First-principles data

According to r2SCAN meta-GGA, MnPd9Sb2 (P4/mmm) has a Mn 3d projected DOS at the Fermi level (states/eV per Mn atom) of 0.091, a Pd 4d projected DOS at the Fermi level (states/eV per Pd atom) of 0.18, a Sb 5s projected DOS at the Fermi level (states/eV per Sb atom) of 0.028 and a Sb 5p projected DOS at the Fermi level (states/eV per Sb atom) of 0.22.
According to r²SCAN with HSE06 band edges, Mg vacancy in Mg6SeS5 (C2/m) (site 8j at 0.24 0.33 0.75) has a number of unpaired spins in charge state +2 of 0.00, a number of unpaired spins in charge state -1 of 1 and a number of unpaired spins in charge state -2 of 0.00.